Computed values

When germanium-arsenic-tellurium-selenium glass (12 at.% Ge, 15 at.% As, 10 at.% Te and 63 at.% Se) is calculated with r2SCAN+rVV10 (remark: a learned potential made the glass; this method failed its lab check; its conductivities tend to be low), the Allen-Feldman thermal conductivity at 300 K is 0.134 W/m-K and the thermal diffusivity at 300 K is 0.106 mm²/s.